Ag2ZnSnO4 in Pna21 | r2SCAN+rVV10 | volume of the conventional unit cell 462.7 Å³ | number of formula units Z 4 | volume per atom 14.46 Å³
Zn3Bi in Pm-3m | r2SCAN+rVV10 | volume of the conventional unit cell (4 atoms) 77.08 Å³
anhydrite (CaSO4) in Cmcm | PBEsol | volume of the conventional unit cell 303.3 Å³ | number of formula units Z 4
Sr10N4SeS3 in P1 | HSE03 | volume of the conventional unit cell 457.7 Å³ | number of formula units Z 1
Fe5Si3 in I4_1/amd | r2SCAN | volume of the conventional unit cell 332.2 Å³ | number of atoms in the cell 32
Li3Ba2TaN4 in C2/c | r2SCAN | volume of the conventional unit cell 616.1 Å³ | number of formula units Z 4 | volume per atom 15.40 Å³
TlBa2SbO6 in Fm-3m | r2SCAN | volume of the conventional unit cell 596.8 Å³ | number of formula units Z 4
InAl2BN4 in Cm | PBE+D3(BJ) | volume of the conventional unit cell 165.2 Å³ | number of atoms in the cell 16
La4SnPbO10 in P2/m | MACE-MPA-0 (machine-learned potential) | volume of the conventional unit cell 226.3 Å³ | number of formula units Z 1 | volume per atom 14.14 Å³
Hf2FeSi2 in C2/m | PBEsol | volume of the conventional unit cell 304.7 Å³ | number of atoms in the cell 20 | volume per atom 15.24 Å³
MgZn3S2Se2 in Pm | HSE06 | volume of the conventional unit cell (8 atoms) 177.5 Å³
Heusler TiAlRu2 | PBEsol | volume of the conventional unit cell (16 atoms) 218.6 Å³ | volume per atom 13.66 Å³
Mg7Sn5 in C2/m | r2SCAN | volume of the conventional unit cell 621.4 Å³ | number of formula units Z 2
Ti2Ru4IrAl3 in P4mm | PET-OMat-S (machine-learned potential) | volume of the conventional unit cell 140.4 Å³ | number of formula units Z 1
CaMgZn in Pnma | r2SCAN | volume of the conventional unit cell 294.1 Å³ | number of atoms in the cell 12
CdHg3Zn2Se6 in Cm | PET-OMAD-S (machine-learned potential) | volume of the conventional unit cell (24 atoms) 635.2 Å³
ScSbSe3 in P21/m | rVV10 | volume of the conventional unit cell (10 atoms) 271.2 Å³ | volume per atom 27.12 Å³
LaBiMg17O20 in P2_1/m | r2SCAN+U | volume of the conventional unit cell 807.3 Å³ | number of formula units Z 2 | volume per atom 10.35 Å³
Pd8In3Bi in P-6m2 | vdW-DF-C09 | volume of the conventional unit cell 204.1 Å³ | number of atoms in the cell 12
GdHCl2 in P2_1/m | r2SCAN+rVV10 | volume of the conventional unit cell (8 atoms) 165.5 Å³ | volume per atom 20.69 Å³
Ir2PtIn2S2 in C2/m | HSE06 | volume of the conventional unit cell (Z = 2) 255.8 Å³ | volume per atom 18.27 Å³
Li2GeS3 in Imm2 | r2SCAN | volume of the conventional unit cell 241.0 Å³ | number of atoms in the cell 12 | volume per atom 20.08 Å³
Ni6Ga2Al5 in P4/mmm | r2SCAN | volume of the conventional unit cell (13 atoms) 160.9 Å³
LiCo6Ge6 in P6/mmm | r2SCAN | volume of the conventional unit cell 163.9 Å³ | number of atoms in the cell 13
Co4Pt3Cu5 in Pmm2 | EAM (force field) | volume of the conventional unit cell 144.4 Å³ | number of atoms in the cell 12
Ca2ZnWO6 in I4/m | HISS+SOC | volume of the conventional unit cell (20 atoms) 232.2 Å³ | volume per atom 11.61 Å³
Sr6CaTa4V2O21 in C2 | r2SCAN | volume of the conventional unit cell (68 atoms) 865.0 Å³ | volume per atom 12.72 Å³
Au in Im-3m | PBEsol | volume of the conventional unit cell (2 atoms) 34.00 Å³
Li6PO5I in F-43m | MACE-MPA-0 (machine-learned potential) | volume of the conventional unit cell (52 atoms) 626.6 Å³
TaPd7 in Fm-3m | PBEsol | volume of the conventional unit cell 473.6 Å³ | number of atoms in the cell 32
TlOH·H2O in Cmc2_1 | optB86b-vdW | volume of the conventional unit cell 277.2 Å³ | number of formula units Z 4 | volume per atom 11.55 Å³
Hf3Pd5 in P4/mmm | PET-OMAD-S (machine-learned potential) | volume of the conventional unit cell (8 atoms) 134.6 Å³